DFT results

[PET-OMat] CoYC (No. 131): thermal pressure coefficient at 300 K from a machine-learning potential = 3.34 MPa/K